When Sc3Sn in Pm-3m, no. 221 (in the unit cell of Ti3Sn) is calculated with OFR2, the average DOS within approximately ±0.2 eV of the Fermi level is 1.517 states/eV per atom and the mean Fermi velocity ⟨vF⟩ is 2.190 10⁵ m/s.

We ran r²SCAN-L on Heusler CrFe2Ga and found that its average DOS within approximately ±0.2 eV of the Fermi level is 0.853 states/eV per atom, its mean Fermi velocity ⟨vF⟩ is 1.269 10⁵ m/s, its spin polarization around the Fermi energy is 94.68 % and its highest spin magnetic moment among all atomic sites is 1.307 μ_B.

When Y2NiIn in P4/mmm, no. 123 is calculated with rMS-RPBEl, the average DOS within approximately ±0.2 eV of the Fermi level is 0.621 states/eV per atom.

We ran r2SCAN on Hf2CoAl3 in Cmmm, no. 65 (in the unit cell of Ti2CoAl3) and found that its average DOS within approximately ±0.2 eV of the Fermi level is 0.745 states/eV per atom.